Simulation summary

| Formula | Space group | Functional | Result |
|---|---|---|---|
| Rh2TiGe | Fm-3m, cubic | PBEsol+SOC | unit cell volume 224.4 Å³; number of atoms in the cell 16 |
| sodium tripolyphosphate | C2/c, monoclinic | DFT-r2SCAN | unit cell volume 925.2 Å³; number of formula units Z 4; volume per atom 12.85 Å³ |
| Ga2TeSe | R3m, rhombohedral | PBE+D3(BJ) | unit cell volume (hexagonal axes) 324.2 Å³; number of formula units Z 3 |
| Cu2InAlS3Se | P1, triclinic | DFT-r2SCAN | unit cell volume 164.1 Å³; number of atoms in the cell 8 |
| Y3CuPbS7 | P6_3, hexagonal | DFT-r2SCAN | unit cell volume (24 atoms) 523.3 Å³ |
| CeCuSn | P6_3mc, hexagonal | DFT-PBEsol | unit cell volume 131.8 Å³; number of formula units Z 2 |
| Ni4In3Sn3Sb2 | R3m, rhombohedral | DFT-HSE06 | unit cell volume (hexagonal axes, Z = 3) 714.0 Å³ |
| Pb2CSn | Ama2, orthorhombic | DFT-PBEsol | unit cell volume 405.0 Å³; number of formula units Z 4 |